DFT results

Within r²SCAN, ZrSi2O6 [C2/c] is found to have a lattice thermal conductivity in its best direction at 300 K by the Boltzmann equation in r2SCAN of 12.11 W/(m K) and a rise in the lattice thermal conductivity in r2SCAN at 300 K with one isotope of each element of 0.72 %.